DFT results

Crystal, Symmetry, Functional, Result
NiPt3Si4, P21/m, r2SCAN meta-GGA, unscreened intraband plasma energy 4.41 eV; minimum unscreened plasma energy over polarizations 3.70 eV; lowest plasmon energy ħω_pl 20.77 eV; solar absorptivity of the opaque material 50 %; visible transmittance T_vis at a film thickness of 10 nm 29 %; width of the hyperbolic region 0.00 eV
Ag2Al3, "P1, #1", r2SCAN meta-GGA, unscreened intraband plasma energy 7.17 eV; minimum unscreened plasma energy over polarizations 6.76 eV; lowest plasmon energy ħω_pl 14.42 eV; LSPR quality factor −ε′/ε″ (λ = 633 nm) 1.1; solar absorptivity of the opaque material 19 %; visible transmittance T_vis at a film thickness of 10 nm 17 %
Sc4IrAu2, "R-3m, #166", r2SCAN meta-GGA, unscreened intraband plasma energy 3.03 eV; minimum unscreened plasma energy over polarizations 2.98 eV; lowest plasmon energy ħω_pl 12.20 eV; LSPR quality factor −ε′/ε″ (λ = 633 nm) 0.35; solar absorptivity of the opaque material 46 %; visible transmittance T_vis at a film thickness of 10 nm 42 %
V2Cr2C3, "C2/m, #12", r2SCAN meta-GGA, unscreened intraband plasma energy 2.63 eV; minimum unscreened plasma energy over polarizations 2.03 eV; lowest plasmon energy ħω_pl 12.79 eV; solar absorptivity of the opaque material 44 %; visible transmittance T_vis at a film thickness of 10 nm 22 %; width of the hyperbolic region 0.00 eV